[r2SCAN] rhombohedral Tl₃SeO₃F₃ [R3m, No. 160] (remark: doubtful: two programs disagree under PBEsol): strong optical absorption onset E_onset at 10 μm⁻¹ = 2.425 eV, index of refraction at 589 nm = 2.525, imaginary refractive index (589 nm) = 0.019
[mBJ] tetragonal AuAlSnSe₄ [I4̄, No. 82]: strong optical absorption onset E_onset at 10 μm⁻¹ = 1.856 eV, reflectivity at 589 nm = 26.98 %, index of refraction at 589 nm = 2.813, imaginary refractive index (589 nm) = 0.933, index of refraction at 193 nm = 2.280, imaginary refractive index (193 nm) = 1.571
[HSE06] tetragonal Ge₂SiN₄ [I4̄2d, No. 122], under uniaxial strain of +2% in the [001] direction: strong optical absorption onset E_onset at 10 μm⁻¹ = 5.938 eV, reflectivity at 589 nm = 12.88 %, index of refraction at 589 nm = 2.120, imaginary refractive index (589 nm) = 0.000, index of refraction at 193 nm = 2.657, imaginary refractive index (193 nm) = 0.264
[HSE06] rhombohedral Ga₂ScB₂N₅ [R3m, No. 160], fixed Ga₂AlB₂N₅ cell: strong optical absorption onset E_onset at 10 μm⁻¹ = 4.245 eV, reflectivity at 589 nm = 16.24 %, index of refraction at 589 nm = 2.350, imaginary refractive index (589 nm) = 0.000, index of refraction at 193 nm = 2.797, imaginary refractive index (193 nm) = 0.668
[r2SCAN+D3(BJ)] monoclinic SrCaSb₄O₈ [Cm, No. 8]: strong optical absorption onset E_onset at 10 μm⁻¹ = 3.592 eV, reflectivity at 589 nm = 13.92 %, index of refraction at 589 nm = 2.190, imaginary refractive index (589 nm) = 0.000, index of refraction at 193 nm = 1.902, imaginary refractive index (193 nm) = 1.110
[PBEsol] orthorhombic LuCuO₃ [Pbcm, No. 57], applied [010]–[001] shear of +1.5%: strong optical absorption onset E_onset at 10 μm⁻¹ = 1.274 eV, reflectivity at 589 nm = 33.12 %, index of refraction at 589 nm = 2.287, imaginary refractive index (589 nm) = 1.695, index of refraction at 193 nm = 2.147, imaginary refractive index (193 nm) = 0.681
[rev-vdW-DF2] HfSn3S6Se2 [P3m1]: strong optical absorption onset E_onset at 10 μm⁻¹ = 1.900 eV, reflectivity at 589 nm = 35.13 %, index of refraction at 589 nm = 3.782, imaginary refractive index (589 nm) = 0.673, index of refraction at 193 nm = 1.865, imaginary refractive index (193 nm) = 2.288